Calculated properties

Compound	Symmetry	Case	Functional	Remark	Donor level below the CBM [eV]	Distance of the deepest charge transition level from the closer band edge [eV]
trigonal ordered CdTe0.2Se0.8	P3m1	Mg interstitial defect	a hydrogen-like model (on r2SCAN+rVV10's band mass)	a hydrogen-like estimate	0.02	0.07
monoclinic RhSb2	P21/c	H interstitial defect	a hydrogen-like model (on r2SCAN's band mass)	a hydrogen-like estimate	0.01	0.01